Formula, Space group, Theory, Remark, Result
orthorhombic Y3IrPtAl2Sn2, "Amm2, orthorhombic", r2SCAN meta-GGA, -, unit cell volume (18 atoms) 389.3 Å³
orthorhombic intermetallic Sc3Ni, "Immm, orthorhombic", HSE12s, -, unit-cell volume (Z = 2) 163.6 Å³; volume per atom 20.45 Å³
LaNi2Si2, I4/mmm, PET-MAD-S 1.6 (machine-learned potential), -, volume of the conventional unit cell 161.8 Å³; number of formula units Z 2
Rb6Mg7Pb5, I4mm, r2SCAN meta-GGA, -, cell volume V 1403 Å³; number of atoms in the cell 36
tetragonal strontium zirconium titanium oxide (Sr2ZrTiO6), "P4mm, tetragonal", AM05, -, conventional cell volume (10 atoms) 131.4 Å³
tetragonal lithium tin oxide (LiSnO3), "P4mm, tetragonal", MACE-MPA-0 (machine-learned potential), -, unit cell volume 68.97 Å³; number of atoms in the cell 5
tetragonal copper vanadium oxide (Cu3VO4), "I-42m, tetragonal", r2SCAN meta-GGA, -, volume of the unit cell 183.5 Å³; number of atoms in the cell 16
YCoNi2B2, Cmmm, DFT (PBE), -, unit cell volume 133.3 Å³; number of atoms in the cell 12; volume per atom 11.11 Å³
tetragonal CrCoIrPdPtZn3, "P4/nmm, tetragonal", r2SCAN meta-GGA, -, conventional cell volume 218.4 Å³; number of atoms in the cell 16
monoclinic thallium lead iodide (Tl2PbI4), "C2/m, monoclinic", HSE06 hybrid DFT, doubtful: it relaxed to a cell whose proportions differ from the given one's by over 8%, unit cell volume (14 atoms) 665.0 Å³
trigonal ZnGa2SiO6, "P-3m1, trigonal", rVV10, -, volume of the unit cell (10 atoms) 111.4 Å³; volume per atom 11.14 Å³
wolframite InNbO4, -, r²SCAN+D3(BJ)-ATM, -, unit cell volume 144.3 Å³; number of formula units Z 2
triclinic Sb3AsO6, "P-1, triclinic", r²SCAN+rVV10, -, volume of the conventional unit cell (20 atoms) 333.0 Å³; volume per atom 16.65 Å³
orthorhombic calcium iridium carbide (Ca3IrC4), "Immm, orthorhombic", r2SCAN meta-GGA, -, cell volume V 231.4 Å³; number of formula units Z 2
cubic intermetallic Ni2GaAl, "Fm-3m, cubic", PET-OMAD-S (machine-learned potential), -, conventional cell volume 188.5 Å³; number of atoms in the cell 16; volume per atom 11.78 Å³
tetragonal barium gold bismuth iodide (Ba3AuBiI2), "P4/mmm, tetragonal", HSE06 hybrid DFT, -, conventional cell volume (Z = 1) 345.7 Å³
tetragonal scandium aluminum nitride (Sc5AlN6), "P4/mmm, tetragonal", r2SCAN meta-GGA, -, unit cell volume (12 atoms) 132.2 Å³
K2Ba3Nb2Re2O13, Cmcm, r2SCAN meta-GGA, -, cell volume 1208 Å³; number of formula units Z 4; volume per atom 13.73 Å³
hexagonal iron antimonide (FeSb), "P63/mmc, hexagonal", PET-OMat-S (machine-learned potential), -, unit cell volume 69.87 Å³; number of formula units Z 2
tetragonal Al2SbBi, "I-42d, tetragonal", PET-MAD-S 1.6 (machine-learned potential), -, unit cell volume 494.2 Å³; number of formula units Z 4
rhombohedral GaAlAsSb, "R3m, rhombohedral", r²SCAN+D3(BJ), -, unit cell volume (hexagonal axes) 305.3 Å³; number of atoms in the cell 12
monoclinic Y4HfZrAs5P, "Cm, monoclinic", DFT (PBEsol), -, unit cell volume 522.8 Å³; number of formula units Z 2
monoclinic iridium zinc silicide (Ir16ZnSi15), "Cm, monoclinic", r2SCAN meta-GGA, -, conventional cell volume 894.7 Å³; number of formula units Z 2
tetragonal calcium chromium oxide (CaCrO2), "P4/mmm, tetragonal", DFT (PBEsol), not the ground state, unit cell volume 46.77 Å³; number of atoms in the cell 4
cubic intermetallic ScRuNiIn, "F-43m, cubic", r2SCAN meta-GGA, -, volume of the unit cell (16 atoms) 251.9 Å³
monoclinic aluminum chromium chloride (AlCrCl6), "C2, monoclinic", r²SCAN+U+rVV10, -, unit cell volume 355.0 Å³; number of formula units Z 2
orthorhombic VIr, -, PET-OMat-S (machine-learned potential), -, cell volume 110.7 Å³; number of formula units Z 4; volume per atom 13.84 Å³
orthorhombic SnSi2O6, "Ima2, orthorhombic", MACE-MPA-0 (machine-learned potential), -, conventional cell volume 577.5 Å³; number of formula units Z 4
cubic intermetallic HfW, "Pm-3m, cubic", DFT (PBEsol), -, unit cell volume 35.94 Å³; number of formula units Z 1
monoclinic intermetallic NiCu3, "P2/m, monoclinic", r2SCAN meta-GGA, -, unit-cell volume (4 atoms) 44.72 Å³
tetragonal intermetallic Zr2PdNi3In2, "P-4m2, tetragonal", WC, -, unit cell volume (Z = 1) 127.0 Å³
cubic niobium phosphide (NbP), "Fm-3m, cubic", DFT (PBE), -, unit cell volume 131.3 Å³; number of atoms in the cell 8